Computed values

ordered Cd$_{0.5}$Zn$_{0.5}$S in P6$_{3}$mc, #186 by PBEsol → unit-cell volume (8 atoms) 175.3 Å³
CO$_{2}$ in P6$_{2}$22, #180 by PET-MAD-S 1.6+D3(BJ) (machine-learned potential) → unit-cell volume 71.99 Å³, number of atoms in the cell 9
MgLaNO in Pca2$_{1}$, #29 by SevenNet-0 (machine-learned potential) → unit cell volume (Z = 4) 254.9 Å³
Ti$_{4}$Rh$_{3}$Au$_{5}$ in C2/m, #12 by HISS → conventional cell volume 375.1 Å³, number of formula units Z 2
NaLi$_{2}$Ge$_{3}$SeS$_{5}$ in P$\bar{1}$, #2 by HSEsol → unit cell volume (24 atoms) 533.0 Å³
ThAu2Ge2 in C2/m by r2SCAN → conventional cell volume (10 atoms) 207.7 Å³
CaSbO3 in R-3 by PBEsol → unit-cell volume (hexagonal axes) 408.9 Å³, number of atoms in the cell 30
MoGeSi in P4/nmm by PBEsol → unit cell volume (6 atoms) 84.33 Å³
RuCuAl$_{6}$ in Fm$\bar{3}$m, #225 by r2SCAN → unit cell volume 455.6 Å³, number of formula units Z 4
Na2Pb(SeO4)2 in R-3m by r2SCAN → volume of the conventional unit cell (hexagonal axes, 39 atoms) 532.7 Å³, volume per atom 13.66 Å³
Cu$_{2}$HgI$_{4}$ in P$\bar{4}$2m, #111 by LDA → volume of the unit cell (7 atoms) 207.7 Å³
corundum-type Mg$_{4}$Nb$_{2}$O$_{9}$ by r2SCAN → unit cell volume (Z = 2) 322.8 Å³, volume per atom 10.76 Å³
LiNbOsSi in F-43m by PBEsol → conventional cell volume 217.8 Å³, number of atoms in the cell 16, volume per atom 13.61 Å³
As4Al2NSb5 in Pm by PBEsol → volume of the unit cell 300.9 Å³, number of formula units Z 1
NaO$_{2}$Cl in C2/c, #15 by SevenNet-0 (machine-learned potential) → unit cell volume (16 atoms) 256.3 Å³
In$_{2}$O$_{3}$ in P$\bar{4}$m2, #115 by PBEsol → cell volume V 70.31 Å³, number of atoms in the cell 5
AlB2-type HfB$_{2}$ by optB86b-vdW → unit cell volume (3 atoms) 29.70 Å³, volume per atom 9.900 Å³
PdInSn in P6$_{3}$mc, #186 by r2SCAN+rVV10 → conventional cell volume (Z = 2) 132.0 Å³
HfIrCu in Cmcm by r2SCAN → conventional cell volume (12 atoms) 192.7 Å³, volume per atom 16.06 Å³
TaTiW$_{2}$ in Pmmm, #47 by SCAN → cell volume V (Z = 1) 64.26 Å³
YZn$_{4}$Ge$_{2}$ in P4/nbm, #125 by r2SCAN → unit cell volume (14 atoms) 245.8 Å³
Sc$_{8}$Ag$_{2}$In in C2/m, #12 by r2SCAN → volume of the conventional unit cell (Z = 2) 500.5 Å³, volume per atom 22.75 Å³
NiPd$_{3}$In$_{8}$ in Pm$\bar{3}$m, #221 by MACE-MPA-0 (machine-learned potential) → cell volume V 264.6 Å³, number of formula units Z 1
Sc$_{3}$ZnAl$_{3}$Si$_{2}$ in P$\bar{6}$2m, #189 by PBEsol → volume of the conventional unit cell (9 atoms) 151.5 Å³
Sr$_{3}$Ta$_{5}$O$_{15}$ in P4/mbm, #127 by r2SCAN → volume of the conventional unit cell (46 atoms) 613.2 Å³
LiF in Fm$\bar{3}$m, #225 by LDA → unit cell volume (Z = 4) 59.76 Å³, volume per atom 7.470 Å³
C2GaV in P6_3mc by PBEsol → cell volume 93.98 Å³, number of atoms in the cell 8
AgAl$_{3}$ in Pmmm, #47 by PET-OMAD-S (machine-learned potential) → unit-cell volume (Z = 1) 65.05 Å³
Ca$_{2}$ZrFeO$_{6}$ in Fm$\bar{3}$m, #225 by PET-OMat-S (machine-learned potential) → unit-cell volume (Z = 4) 502.6 Å³, volume per atom 12.56 Å³
CdReCO$_{6}$ in P$\bar{1}$, #2 by r2SCAN → volume of the unit cell (Z = 2) 292.0 Å³
Ca$_{3}$Au$_{4}$ in R$\bar{3}$, #148 by r2SCAN+rVV10 → cell volume (hexagonal axes, Z = 6) 953.4 Å³
Mg$_{4}$Zn$_{2}$Ni$_{3}$O$_{9}$ in Fm$\bar{3}$m, #225 by HSE06 → cell volume (216 atoms) 2009 Å³